With r2SCAN+rVV10, we obtain for CsRbHgCl₄ in P2₁/m a shortest Hg–Cl bond length of 2.44 Å, a shortest Rb–Cl bond length of 3.27 Å and a shortest Cs–Cl bond length of 3.38 Å. With r²SCAN, we obtain for Y₃Fe₃Bi in P6₃/m a Fe–Fe nearest-neighbor distance of 2.36 Å, a shortest Y–Fe bond length of 2.86 Å and a shortest Y–Bi bond length of 3.25 Å.